trigonal HfTaCN (P3m1)
functional: SevenNet-l3i5 (machine-learned potential)
atomic volume: 11.6 Å^3/atom